SiC (Cmc2_1) was studied in r2SCAN meta-GGA, where its unit-cell volume (56 atoms) equals 584.6 Å³ and its volume per atom equals 10.44 Å³.
Within GGA-PBEsol, Pb3Ge5 (Amm2) is found to have a cell volume of 468.4 Å³ and a number of atoms in the cell of 16.
Within r2SCAN meta-GGA, Al5N4 (P6_3mc) is found to have a volume of the conventional unit cell of 202.3 Å³ and a number of atoms in the cell of 18.
Within SevenNet-0 (machine-learned potential), Tl4AsF (R-3m) is found to have a unit cell volume (hexagonal axes) of 518.3 Å³, a number of formula units Z of 3 and a volume per atom of 28.79 Å³.
K2PtS2 (Immm) was studied in r2SCAN meta-GGA, where its conventional cell volume equals 242.4 Å³ and its number of atoms in the cell equals 10.
Fe5NiGa6 (Cmmm) was studied in r2SCAN meta-GGA, where its volume of the conventional unit cell (Z = 2) equals 306.7 Å³.
ScInTe2 (R3m) was studied in MACE-MPA-0 (machine-learned potential), where its conventional cell volume (hexagonal axes) equals 377.3 Å³ and its number of formula units Z equals 3.
NiPSiO (Pmc2_1) was studied in r2SCAN meta-GGA, where its unit cell volume (Z = 2) equals 115.5 Å³.
Within SevenNet-l3i5 (machine-learned potential), PdAuCu3 (C2/c) is found to have a unit cell volume (20 atoms) of 276.2 Å³.
LaTiRh2Zn (I-4m2) was studied in HSE06 hybrid DFT, where its volume of the unit cell equals 189.3 Å³ and its number of atoms in the cell equals 10.
Within r²SCANh, K3NaNb4O8F8 (P2_1/m) is found to have a unit cell volume of 713.8 Å³, a number of atoms in the cell of 48 and a volume per atom of 14.87 Å³.
KBeAcF6 (P2_1/m) was studied in r2SCAN meta-GGA, where its cell volume V equals 275.8 Å³ and its number of formula units Z equals 2.
Within GGA-PBEsol, Pd4TeSe3S4 (P1) is found to have a cell volume of 249.0 Å³, a number of atoms in the cell of 12 and a volume per atom of 20.75 Å³.
Within SevenNet-0 (machine-learned potential), Ba2Mg2PBiO (Cm) is found to have a cell volume V (Z = 2) of 394.9 Å³.
Within r2SCAN meta-GGA, SrAuP (P6_3/mmc) is found to have a cell volume of 138.8 Å³ and a number of formula units Z of 2.
Within HSE06 hybrid DFT, TaNbSi2As2 (P4mm) is found to have a unit cell volume (6 atoms) of 95.63 Å³.
Within r²SCAN+U, CoSn(BO3)2 (R-3) is found to have a volume of the conventional unit cell (hexagonal axes, 30 atoms) of 289.5 Å³ and a volume per atom of 9.650 Å³.
InGa2Bi3 (P3m1) was studied in GGA-PBE, where its unit cell volume equals 214.0 Å³ and its number of atoms in the cell equals 6.
TlAgGeBr4 (P2_1/m) was studied in r²SCAN+rVV10, where its unit-cell volume (Z = 2) equals 417.3 Å³.
Th5Be4Ga2Ge2Si3 (Cmcm) was studied in r2SCAN meta-GGA, where its cell volume (64 atoms) equals 1250 Å³.
Ti2NbMn (P4/mmm) was studied in r2SCAN meta-GGA, where its unit cell volume (Z = 1) equals 61.44 Å³.
Eu3In2O5F2 (I4/mmm) was studied in r2SCAN meta-GGA, where its conventional cell volume equals 370.2 Å³ and its number of formula units Z equals 2.
Cd2STe (R3m) was studied in r2SCAN meta-GGA, where its cell volume V (hexagonal axes) equals 361.4 Å³ and its number of formula units Z equals 3.
SrNi2Si3 (Cmcm) was studied in r2SCAN meta-GGA, where its volume of the conventional unit cell (Z = 4) equals 366.2 Å³.